Simulation summary

compound	space group	functional	result
Ag4Sn	R-3m	LDA	unit cell volume (hexagonal axes, 15 atoms) 267.4 Å³
Zn2CdTe2Se	Cmc21	r2SCAN+rVV10	volume of the conventional unit cell 675.4 Å³; number of atoms in the cell 24